{"compound": "Sr4Pt9Al13", "space_group": "No. 187", "method": "r2SCAN", "unscreened Drude plasma frequency ħω_p [eV]": 3.77, "smallest principal value of unscreened ħω_p [eV]": 2.26, "energy of the lowest-lying plasmon [eV]": 15.09, "plasmonic figure of merit −ε′/ε″ at 633 nm": 0.62, "solar absorptance at zero transmittance [%]": 31, "visible light transmission (VLT) through a 10 nm film [%]": 31}
{"compound": "Nb5Rh6Ga", "space_group": "No. 71", "method": "r2SCAN", "Ga-site Vzz [×10²¹ V/m²]": -2.73, "ηQ(Ga)": 0.27, "absolute value of the nuclear quadrupole coupling constant of gallium [MHz]": 11.3, "maximum gallium nuclear quadrupole resonance (NQR) frequency [MHz]": 5.71}
{"compound": "AgZn8", "space_group": "No. 139", "method": "r2SCAN", "interband imaginary permittivity ε″ at 0.5 eV": 136, "interband imaginary permittivity ε″ at 0.75 eV": 94, "interband imaginary permittivity ε″ at 1 eV": 56, "interband imaginary permittivity ε″ at 1.25 eV": 29, "interband imaginary permittivity ε″ at 1.5 eV": 18, "interband imaginary permittivity ε″ at 2 eV": 10}
{"compound": "La2W2Si2C", "space_group": "No. 12", "method": "r2SCAN", "elastic stiffness constant C46 [GPa]": 3.7}
{"compound": "Mg26AlSbSe26", "space_group": "F-43m", "method": "HSEsol", "crystal density [g cm⁻³]": 3.34, "energy relative to competing phases [meV per atom]": 63}
{"compound": "KLi6UO6", "space_group": "No. 166", "method": "r2SCAN+U", "magnetization [T]": 0.076}
{"compound": "InSeO3F", "space_group": "P-1", "method": "HSE06", "onset of the high-absorption region (α ≥ 10/μm) [eV]": 5.806, "reflectivity R(λ = 589 nm) [%]": 8.876, "refractive index at 589 nm": 1.849, "absorption index k at 589 nm": 0.000, "refractive index at 193 nm": 2.422, "absorption index k at 193 nm": 0.506}
{"compound": "TiRhPdAl", "space_group": "No. 119", "method": "r2SCAN", "worst-axis resistivity scaling figure of merit ρ0 × λ [×10⁻¹⁶ Ω m²]": 43.3}
{"compound": "ScFe8Al3", "space_group": "P3m1", "method": "r2SCAN", "net magnetic moment μ [μB/atom]": 0.00}
{"compound": "Cs3Bi(PO4)2", "space_group": "P-3m1", "method": "HSE06", "calculated smallest direct band-gap energy Eg,dir [eV]": 5.29, "calculated E_gap with SO coupling [eV]": 4.29, "calculated lowest direct bandgap including spin-orbit interaction [eV]": 4.49}
{"compound": "(10-10) YZrP2 surface", "space_group": "No. 166", "system": "7.7 Å film", "method": "r2SCAN", "electron work function [eV]": 3.82}
{"compound": "Cu3NbSe2S2", "space_group": "No. 35", "system": "p-type transport", "method": "r2SCAN+SOC", "peak relaxation-time-normalized power factor at 300 K [×10¹⁰ W/(m K² s)]": 13, "peak relaxation-time-normalized power factor at 600 K [×10¹⁰ W/(m K² s)]": 36, "peak relaxation-time-normalized power factor at 900 K [×10¹⁰ W/(m K² s)]": 52}
{"compound": "Zr2GeSeS4", "space_group": "No. 156", "method": "HSE06", "volume [A^3/atom]": 26.7}
{"compound": "brucite-type H2NiO2", "method": "rev-vdW-DF2", "isotropic shear modulus μ (Hill approximation) [GPa]": 41.29, "Young's modulus (Voigt–Reuss–Hill average) [GPa]": 102.3, "elastic constant C11 [GPa]": 172.5, "elastic constant C12 [GPa]": 70.66, "elastic constant C13 [GPa]": 28.79, "elastic constant C33 [GPa]": 68.06}
{"compound": "Li4CdAl3", "space_group": "No. 115", "method": "r2SCAN", "volume [A^3/atom]": 16.4}
{"compound": "TlPrP2S7", "space_group": "No. 14", "method": "r2SCAN+rVV10", "elastic stiffness constant C44 [GPa]": 13.9, "elastic stiffness constant C55 [GPa]": 15.4, "elastic stiffness constant C66 [GPa]": 9.1, "elastic stiffness constant C15 [GPa]": -0.4, "elastic stiffness constant C25 [GPa]": 1.3, "elastic stiffness constant C35 [GPa]": -0.6}